Calculated properties

HISS run on Sn3SiO8 (space group Immm) finished: theoretical E_gap = 4.59 eV
DFT (r2SCAN) run on Cu2NpO4 (space group C2/m, no. 12) finished: μ_0M_s = 0.13 T, spin polarisation P(E_F) = 100 %
SOGGA run on Pb4Sn2SeTe5 (space group P3m1), In substituting for Sn (next to 3 Se and 3 Te), 1 in 6 (remark: doubtful: the moment doesn't fit the electron count, so bands are partly filled on this k-mesh) finished: total spin moment per cell = 0.777 μ_B, largest single-site spin moment (m_max) = 0.128 μ_B
DFT (r2SCAN) run on Ca6Pd3RhO12 (space group P-1, no. 2) finished: ρ = 5.13 g cm⁻³, formation energy ΔE_cp relative to the most competing phases = 48 meV/atom, atomization energy per atom = 5.01 eV per atom
DFT (r2SCAN) run on (112)-oriented MgPt5Ge surface (space group P4/mmm, no. 123), 2 Pt termination above MgPtGe finished: E_vac − E_F = 5.10 eV
hybrid DFT (HSE06) run on Na2Cu2PuSe4 (space group C2/m, no. 12) finished: theoretical E_g^dir = 0.55 eV
DFT (r2SCAN) run on NiIr3Ge4 (space group Pm, no. 6) finished: volume = 15.1 Å^3/atom
r2SCAN+rVV10 run on CsLiHfSe3 (space group P2_1/m, no. 11) finished: electric field gradient (EFG) V_zz at cesium nuclei = -7.52 ×10²¹ V/m², asymmetry parameter of the electric field gradient at Cs = 0.84, magnitude of e²qQ/h at the Cs site = 0.624 MHz, highest zero-field quadrupole resonance frequency of the Cs nuclei = 0.123 MHz, electric field gradient (EFG) V_zz at lithium nuclei = 0.023 ×10²¹ V/m², asymmetry parameter of the electric field gradient at Li = 0.54
r2SCAN+D3(BJ) run on In2TeSe (space group P-3m1, no. 164), two-dimensional crystal, 1-layer finished: cleavage energy E_cl = 0.25 J/m^2
MACE-MPA-0 (machine-learned potential) run on La2FeRhGe4 (space group Amm2, no. 38), -0.75% equibiaxial strain in (010) finished: energy relative to the unstrained structure = 1.210 meV/atom, mean in-plane stress σ_∥ (positive = tensile) = -1.279 GPa
r2SCAN+rVV10 run on Sr3PbSe4 (space group Pmmm) finished: volume = 30.1 Å^3/atom
r2SCAN+rVV10 shifted to the HSE06 gap run on C8H7N3OS (space group P2_1/c, no. 14) finished: n(0) = 1.94, high-frequency dielectric constant = 3.78, real refractive index (589 nm) = 2.06, Δn (long-wavelength limit) = 0.265, birefringence Δn at 589 nm = 0.313, ν_d = 9.0
r2SCAN+rVV10 with HSE06 band edges run on TaN (10-11) [P-62m]/CaZrO3 (100) [Pnma] contact (remark: this method failed a lab check: a barrier's change between two metals on one substrate) finished: E_c − E_F at the interface = 1.30 eV, E_F − E_v at the interface = 4.33 eV
DFT (r2SCAN) run on YAu6Zn6 (space group P6/mmm) finished: volume-specific absorption cross-section σ_abs/V of a small sphere in H₂O (400–700 nm) = 15 μm²/μm³, volume-specific absorption cross-section σ_abs/V of a small sphere in H₂O (700–1350 nm) = 2.6 μm²/μm³
DFT (r2SCAN) run on NiRhAuSn (space group F-43m, no. 216) finished: volume-specific absorption cross-section σ_abs/V of a small sphere in H₂O (400–700 nm) = 20 μm²/μm³, volume-specific absorption cross-section σ_abs/V of a small sphere in H₂O (700–1350 nm) = 7.4 μm²/μm³
r2SCAN with HSE06 band edges run on wolframite-type gallium tantalate, H interstitial (remark: further charges may be stable) finished: number of unpaired electrons per defect of charge +1 = 0.00, number of unpaired electrons per defect of charge 0 = 1